{"compound": "C12H6Li2O4 (dilithium naphthalenedicarboxylate)", "space_group": "P2_1/c", "system": "positive charge carriers (holes)", "method": "r2SCAN + SOC", "Seebeck coefficient α for a doping density of 1e+18/cm³ at 600 K [μV K⁻¹]": 753, "Seebeck coefficient α for a doping density of 1e+19/cm³ at 600 K [μV K⁻¹]": 554, "Seebeck coefficient α for a doping density of 1e+20/cm³ at 600 K [μV K⁻¹]": 355, "Seebeck coefficient α for a doping density of 1e+21/cm³ at 600 K [μV K⁻¹]": 150}